Ba$_{3}$Ru$_{2}$O$_{9}$ (space group #167), at 600 K by r²SCAN => frequency below which heat is carried in 100 nm grains (50%) 45 cm-1, frequency below which heat is carried in 100 nm grains (90%) 208 cm-1
CaYCo$_{4}$Ge$_{4}$ (space group #123) by r²SCAN => log moment slope with log volume 7.09, hydrostatic bulk modulus 96.8 GPa
NiFe2I6Br2 (space group P-3) by r2SCAN+U+rVV10 shifted to the HSE06 gap => refractive index at 589 nm (across c) 2.93, refractive index at 589 nm (along c) 2.71
Mg$_{2}$GeO$_{4}$(111) (Fd$\bar{3}$m) covered by Au(111) (Fm$\bar{3}$m) by r2SCAN+rVV10 (remark: this method failed a lab check: work of separation) => work of separation 1.40 J/m²
alpha-quartz SiO2 (space group P3221), Zr on Si's site next to interstitial Cu by PBE0 => binding energy (positive if they attract) (Zr_Si(0) + Cu_i(+2) → Zr_Si–Cu_i(+2)) 0.47 eV, binding energy (positive if they attract) (Zr_Si(0) + Cu_i(+1) → Zr_Si–Cu_i(+1)) 0.37 eV
Tl$_{2}$MnGeTe$_{4}$ (space group #121) by r2SCAN+rVV10 => hole mass (in the ab plane) 0.39 m_e, hole mass (along c) 3.0 m_e
Ga$_{2}$Se$_{5}$ (space group #87), holes by r2SCAN with spin–orbit coupling => highest power factor over relaxation time (300 K) 39 ×10¹⁰ W/(m K² s), highest power factor over relaxation time (600 K) 60 ×10¹⁰ W/(m K² s), highest power factor over relaxation time (900 K) 68 ×10¹⁰ W/(m K² s)
Y$_{3}$Ir$_{2}$Ga (space group #123) by r²SCAN => states at the Fermi level 0.42 per eV per atom